Computed values

| Crystal | Space group | Case | Functional | Solution energy of Zn [eV] | Zn solution enthalpy at saturation [eV] | Relaxation volume of the Zn solute [Å^3] |
|---|---|---|---|---|---|---|
| MoW | Fd-3m | isolated Zn solute atom | r2SCAN | 0.85 | 0.95 | -1.9 |